Calculated properties

crystal & symmetry & functional & unit cell volume [Å³] & number of formula units Z \\
\hline
Be2SSe & P-4m2 & SCAN & 62.97 & 1 \\